compound & space group & system & expt. & functional & remark & result \\
\hline
C10H8N6 & P2_1, monoclinic & - & - & r2SCAN+rVV10 & - & calculated lowest direct bandgap 3.56 eV \\
Mg2Pt4AlSi3 & P-4m2 & - & - & r²SCAN & - & NN Pt–Si separation 2.33 angstrom; NN Pt–Al separation 2.50 angstrom; NN Mg–Pt separation 2.95 angstrom \\
Cs2SnS3 & C2/m, monoclinic & - & - & r2SCAN+rVV10 & - & u_rms(S) along a at 298 K 0.194 angstrom; rms vibrational amplitude of S in the b direction at 298 K 0.182 angstrom; square root of the c-axis mean-square displacement (MSD) of S at 298 K 0.167 angstrom \\
YbRu2P2 & I4/mmm & - & - & r²SCAN & - & D(E_F) with spin-orbit interaction 0.75 per eV per atom \\
C6H14N4O4Te2 & P-1, triclinic & - & - & mBJ & - & calculated E_g^dir 2.674 eV \\
PbAcO2F & P2_1/m, monoclinic & - & - & r²SCAN & - & electron effective mass m_n* (density of states) 0.88 m₀; N_C (300 K) 2.1e+19 cm⁻³; splitting between the lowest and second-lowest conduction bands 0.19 eV; effective mass of holes 1.6 m₀; hole DOS effective mass 1.8 m₀; 300 K effective density of valence-band states N_V 6.3e+19 cm⁻³ \\
vertical Mo0.75W0.25S2/SnSe2 heterostructure of monolayers & - & - & - & r2SCAN+rVV10 with HSE06 band edges & - & barrier height for electrons going from SnSe2 to Mo0.75W0.25S2 0.963 eV \\
SrCuSbTe3 & P21/m & - & - & r2SCAN + SOC & The undoped crystal's own electrons and holes change the coefficient by 10 μV/K or more up to 10¹⁹ per cm³ at 600 K and up to 10²⁰ at 900 K, and the second set's often at heavier doping and lower temperature too. Those values, of which some even have their sign reversed, hang on the gap, and on giving electrons and holes the same relaxation time. r2SCAN usually makes a gap too narrow. HSE06 gives these bands a gap of 0.89 eV & relaxation-time-normalized electrical conductivity of the undoped crystal along its most conductive axis at 300 K 0.0018 ×10¹⁸ per Ω m s; relaxation-time-normalized electrical conductivity of the undoped crystal along its most conductive axis at 600 K 0.29 ×10¹⁸ per Ω m s; relaxation-time-normalized electrical conductivity of the undoped crystal along its most conductive axis at 900 K 1.8 ×10¹⁸ per Ω m s; undoped conductivity-to-relaxation-time ratio in the second most conductive principal direction at 300 K 0.00039 ×10¹⁸ per Ω m s; undoped conductivity-to-relaxation-time ratio in the second most conductive principal direction at 600 K 0.059 ×10¹⁸ per Ω m s; undoped conductivity-to-relaxation-time ratio in the second most conductive principal direction at 900 K 0.34 ×10¹⁸ per Ω m s \\
Ni8Al2P & Immm, orthorhombic & - & - & r²SCAN & - & intraband plasma frequency 3.52 eV; RMS Fermi velocity 3.09 ×10⁵ m/s; interconnect figure of merit ρλ 14.2 ×10⁻¹⁶ Ω m²; ω_p,min 2.89 eV; maximum plasma energy ħω_p 3.83 eV; electrical resistivity times electron mean free path (ρ·λ) for transport along the best axis 11.4 ×10⁻¹⁶ Ω m² \\
ScInAl2N4 & C2/m, monoclinic & at 6 GPa & - & GGA-PBEsol & - & lowest Γ-point phonon frequency excluding acoustic modes (imaginary reported as negative) 169.6 cm⁻¹; mean phonon thermal conductivity κ_ph at a temperature of 300 K 15.59 W/(m K); lattice thermal conductivity (κ_xx + κ_yy + κ_zz)/3 at 300 K with one isotope per element 15.60 W/(m K) \\
Mg2RuCu & P4/mmm & +3% biaxial strain in the (110) plane & - & PET-OMat-S (machine-learned potential) & - & average volume per atom 15.7 Å^3/atom \\
Ca(OH)Cl & P3m1 & - & - & r2SCAN+rVV10 & - & NN O–H separation 0.97 angstrom; NN Ca–O separation 2.32 angstrom; NN H–Cl separation 2.71 angstrom \\
Zn2SiTe4 & I-4, tetragonal & temperature: 600, bands: hse06, carriers: electrons, doping: 19 & - & strained cells' stresses (r2SCAN) & - & longitudinal modulus used as AMSET input 67 GPa \\
vertical MoS2/MoTeSe heterostructure of monolayers & - & - & - & r2SCAN+rVV10 with HSE06 band edges & this method failed a lab check: barrier for holes & barrier height for holes going from MoTeSe to MoS2 0.459 eV \\
paraelastic neodymium ultraphosphate & - & - & NdP5O14 (P21/c): refractive index = 1.62 (single crystal) & r2SCAN shifted to the HSE06 gap & - & refractive index in the long-wavelength limit 1.60; optical dielectric constant 2.56; refractive index at 589 nm 1.61; birefringence in the long-wavelength limit 0.022; double refraction for 589 nm light 0.022; Abbe number (ν_d) 79 \\
Y5Rh4 & Pnma, orthorhombic & - & - & r²SCAN & - & enthalpy of formation -0.80 eV per atom \\